DFT results

* Au7 Pt1 Zn4 in #2: r²SCAN average Bader volume per Pt atom 17.7 Å³, average Bader volume per Au atom 20.3 Å³, average Bader volume per Zn atom 11.4 Å³
* Cl6 Np1 Rb1 Sr1 in #163: r²SCAN+U formation enthalpy -2.50 eV per atom
* La4 P1 S2 Sn1 in #10: r²SCAN+rVV10 first-neighbor distance r(La–S) 2.99 angstrom, first-neighbor distance r(La–P) 3.03 angstrom, first-neighbor distance r(La–Sn) 3.11 angstrom
* Ag2 Cu2 O6 Te1, (010) slab, thickness ≈ 9 Å, indices referred to the ordered cell, Zn substituted for the outermost Cu: GGA-PBEsol calculated bandgap 0.37 eV
* Sr6Se5S in C2/m, at 600 K: r²SCAN+rVV10 median mean free path Λ of thermal energy carriers 20 nm, thermal-conductivity-weighted median phonon group velocity 2.2 km/s, median τph (heat carriers) 8.6 ps
* glassy Hf₀.₇₇Si₀.₂₃O₁.₃₃₃N₀.₄₄₄: r²SCAN+rVV10 (remark: a learned potential made the glass) average Born effective charge of Hf 4.82 e, average Born effective charge of N -2.85 e, average Born effective charge of O -2.43 e, average Born effective charge of Si 3.45 e
* Ag1 F12 Tl4 in #139: r²SCAN formation enthalpy -1.86 eV per atom
* Pnma LaBO3(011) on Ibam SiS2(100): r²SCAN+rVV10 interfacial work of separation 0.20 J m-2, shortest interfacial contact distance 3.11 angstrom, interface dipole -0.13 eV
* saltonseaite (K₃NaMnCl₆): r²SCAN+U+rVV10 phonon free energy at 50 K 25 meV/atom, phonon free energy at 100 K 20 meV/atom, phonon free energy at 200 K -2 meV/atom, phonon free energy at 298 K -36 meV/atom, phonon free energy at 600 K -183 meV/atom, phonon free energy at 1000 K -438 meV/atom
* Cu1 O2 Pd1 in #47, temperature: 300: Boltzmann equation in PET-MAD, on a structure that the potential relaxed and DFT didn't κC/(κP + κC) at 300 K (phonon BTE, ML potential) 0.30 %, relative weight of the four-phonon channel in the scattering of phonons that carry heat, from MLIP-based Boltzmann transport at 300 K 8.5 %, thermal-conductivity-weighted median phonon mean free path at 300 K from the BTE with a machine-learning interatomic potential 71.7 nm, lattice thermal conductivity κa at 300 K (Boltzmann transport, ML potential) 32.07 W m⁻¹ K⁻¹, MLIP-based phonon thermal conductivity in the b direction at 300 K from Boltzmann transport theory 59.11 W m⁻¹ K⁻¹, c-axis lattice thermal conductivity at 300 K from the Boltzmann transport equation with a machine-learned potential 34.86 W m⁻¹ K⁻¹
* Ba1 Ni1 O2 in #63, F_O center: r²SCAN with HSE06 band edges donor level (1+/0) above Ev 1.33 eV, donor level (1+/0) below Ec 1.35 eV, acceptor level (0/1−) above Ev 1.46 eV, acceptor level (0/1−) below Ec 1.22 eV
* R32 Ni3Se2(10-11) on Pm-3m SrTl(110): r²SCAN+rVV10 interfacial work of separation 1.38 J m-2, shortest interfacial contact distance 2.82 angstrom, work function of the film minus that of the substrate 1.44 eV